formula	symmetry	theory	remark	E<sub>f</sub> [eV/atom]	lab value
Ru<sub>10</sub>Nb<sub>5</sub>TiB<sub>4</sub>	P4/m	DFT (r2SCAN)	-	-0.57	-
Au<sub>2</sub>AgMg<sub>3</sub>Ca<sub>6</sub>	Cmmm	DFT (LDA)	-	-0.38	-
IrFeCaP<sub>2</sub>	I-4m2	DFT (LDA)	doubtful: it includes the strain energy of another functional's geometry	-0.95	-
Al<sub>4</sub>AgSc<sub>5</sub>	P4/mmm	DFT (r2SCAN)	-	-0.43	-
HfRbF<sub>5</sub>	Cmce	DFT (r2SCAN)	-	-3.86	-
Sn<sub>3</sub>SeS<sub>3</sub>Te<sub>2</sub>	P3m1	r²SCAN+D3(BJ)	-	-0.34	-
Co<sub>2</sub>Sc<sub>13</sub>	P-1	DFT (r2SCAN)	-	-0.01	-
Bi<sub>3</sub>Ga<sub>2</sub>AlRb<sub>3</sub>H<sub>3</sub>	R3	DFT (LDA)	doubtful: it includes the strain energy of another functional's geometry	-0.30	-
Y<sub>2</sub>GeTe	R-3m	r²SCAN+rVV10	-	-1.43	-
B2 NiGa	Pm-3m	r²SCAN+rVV10	-	-0.38	formation enthalpy -91 kJ/mol (B2)
SnIrMg	Pnma	DFT (r2SCAN)	-	-0.41	-
ErLi<sub>3</sub>Sb<sub>2</sub>	P-3m1	DFT (r2SCAN)	-	-0.95	-
V5GaGe2	I4/mcm	DFT (r2SCAN)	-	-0.40	-
Y3Pt4In4	Immm	DFT (r2SCAN)	-	-0.99	-
TiRuIrGa	F-43m	DFT-PBEsol	-	-0.79	-
KSbO<sub>2</sub>	C2/c	r²SCAN+rVV10	doubtful: it includes the strain energy of another functional's geometry	-1.74	-
tetragonal Ni<sub>2</sub>BaP<sub>4</sub>	-	BEEF-vdW	-	-0.65	-
Mo<sub>7</sub>B<sub>2</sub>	Pmmm	DFT (r2SCAN)	-	-0.01	-
AlScLa<sub>2</sub>O<sub>6</sub>	P-6m2	SOGGA	-	-2.94	-
CuCr2O4	I41/amd	r²SCAN+U	-	-1.92	formation enthalpy -1293 kJ/mol (298 K)
WYO<sub>4</sub>	C2	r²SCAN+U	-	-2.94	-
Ru<sub>4</sub>Ba<sub>3</sub>O<sub>16</sub>	P-4	DFT (r2SCAN)	-	-1.55	-
ordered MgIn<sub>0.75</sub>Ga<sub>0.25</sub>	P4/mmm	PET-OMat-S (machine-learned potential)	-	-0.11	-
OsO<sub>4</sub>	I-42m	r²SCAN+rVV10	-	-1.02	OsO4 (C2/c): formation enthalpy -93 kcal/mol (298 K)